Computed values

r2SCAN+U run on sodium iron double molybdate in No. 15, calculated at 300 K finished: lattice thermal conductivity within one 100 nm grain (c) = 0.84 W/(m K)
DFT (r2SCAN) run on AgCu₂O₁₀S₂ in No. 12 finished: volume = 11.9 Å³/atom
EAM (force field) run on γ-CuTi in No. 129, (110)-plane biaxial strain: +3%, cell clamped out of plane finished: lowest optical phonon at the zone centre (negative if imaginary) = 142.2 cm⁻¹
DFT (r2SCAN) run on ordered Cu₂ZnSnSe₃.₅S₀.₅ in No. 1 finished: lowest optical phonon at the zone centre (negative if imaginary) = 43.17 cm⁻¹
DFT (r2SCAN) run on Sn₃Rh₄As in No. 6 finished: states at the Fermi level = 0.48 per eV per atom
r2SCAN + spin-orbit coupling run on NbKS₂ in No. 194, p-type conduction (remark: The undoped crystal's own electrons and holes change the coefficient by 10 μV/K or more up to 10¹⁸ per cm³ at 900 K, and the second set's often at heavier doping and lower temperature too. Those values hang on the gap, and on giving electrons and holes the same relaxation time. r2SCAN usually makes a gap too narrow. HSE06 gives these bands a gap of 1.29 eV) finished: Seebeck coefficient at 600 K (doping 1e+18 per cm³) = 504 μV/K, Seebeck coefficient at 600 K (doping 1e+19 per cm³) = 308 μV/K, Seebeck coefficient at 600 K (doping 1e+20 per cm³) = 135 μV/K
r2SCAN+rVV10 run on antimony telluride in No. 186 finished: net moment = 0.00 μB/atom
HSE06 + spin-orbit coupling run on Ba2InAsS5 in Cmc21, electrons finished: Seebeck coefficient at 900 K (doping 1e+18 per cm³) = -673 μV/K, Seebeck coefficient at 900 K (doping 1e+19 per cm³) = -475 μV/K, Seebeck coefficient at 900 K (doping 1e+20 per cm³) = -276 μV/K, Seebeck coefficient at 900 K (doping 1e+21 per cm³) = -77 μV/K
DFT (r2SCAN) run on pentamolybdenum trisilicide in No. 193 finished: interband ε2 (3 eV) = 23, interband ε2 (5 eV) = 12
DFT (r2SCAN) run on Sn₂PdSr in No. 166 finished: wavelength (dip in reflectance) = 440 nm, reflectance (dip in reflectance) = 39 %
DFT-PBEsol run on TiSc₂B₆ in No. 191 finished: volume = 9.3 Å³/atom
r2SCAN+rVV10 run on Ca₂BaSbP in No. 99 (remark: without LO-TO splitting) finished: top optical phonon = 325 cm-1
DFT (r2SCAN) run on GaNdGe₂O₇ in No. 14 finished: shear modulus = 62.1 GPa, Young's modulus = 163 GPa, Poisson ratio = 0.31, density = 5.71 g/cm³, hydrostatic bulk modulus = 143 GPa, universal anisotropy index = 0.60
r2SCAN+rVV10 run on lead sulfide in No. 139 finished: field gradient Vzz (Pb) = -27.6 ×10²¹ V/m², field gradient's asymmetry (Pb) = 0.00, field gradient Vzz (S) = 0.49 ×10²¹ V/m², field gradient's asymmetry (S) = 0.00, quadrupole coupling size (S) = 0.830 MHz, highest NQR line (S) = 0.415 MHz
DFT-PBEsol run on TiW2NbO8 in Pmmm, neutral W vacancy (site 2 of 2), 36-atom cell finished: density of states within about 0.4 eV of the Fermi level = 0.442 states/eV per atom
DFT (r2SCAN) run on Mn5Si3-type Y₅Si₃, calculated at 600 K finished: cubic forces at classical thermal displacements percent of harmonic = 21, four phonon percent of heat carrying phonons scattering = 14, tunnelling percent of conductivity = 10
DFT (r2SCAN) run on Rh₅WSc₂B₂ in No. 127 finished: permittivity at 633 nm (ε1) = 7.2, permittivity at 633 nm (ε2) = 17
DFT (r2SCAN) run on Sn₂CuCo in No. 164 finished: resistivity from phonons at 300 K (in the basal plane) = 9.432 μΩ cm, resistivity from phonons at 300 K (along c) = 27.78 μΩ cm, electron-phonon coupling constant λ = 0.373, electrons' mean free path at 300 K = 8.169 nm
DFT (r2SCAN) run on Ca3C3Se in P3m1 finished: mean Bader basin volume (Ca) = 14.7 Å³, mean Bader basin volume (C) = 20.0 Å³, mean Bader basin volume (Se) = 41.0 Å³
hybrid DFT (HSE06) run on glassy Si–La–Ti–O (24.5 at.% Si, 7.3 at.% La, 2.8 at.% Ti and 65.5 at.% O) (remark: a learned potential made the glass) finished: calculated gap with tail states = 5.079 eV
DFT (r2SCAN) run on Ag₃ZrSi in No. 12 finished: volume = 17.5 Å³/atom
r2SCAN+rVV10 run on CsKYb2P2 in P4mm finished: mean phonon frequency (Cs) = 55 cm-1, mean phonon frequency (K) = 79 cm-1, mean phonon frequency (Yb) = 84 cm-1, mean phonon frequency (P) = 202 cm-1
r2SCAN+rVV10 shifted to the HSE06 gap run on UTe₂Br₂ in No. 2 finished: calculated onset above band gap = 0.07 eV, onset of direct absorption at 10 per μm = 1.70 eV, direct absorption at 589 nm = 9.3 per μm, efficiency of an ideal solar cell 0.5 μm thick by direct absorption = 29.3 %
r2SCAN+rVV10 run on glassy Ti–Nb–Si–La–O (22.4 at.% Ti, 6.5 at.% Nb, 2 at.% Si, 1.6 at.% La and 67.5 at.% O) (remark: a learned potential made the glass) finished: mean Born charge (La) = 4.54 e, mean Born charge (Nb) = 6.23 e, mean Born charge (O) = -2.57 e, mean Born charge (Si) = 4.13 e, mean Born charge (Ti) = 5.20 e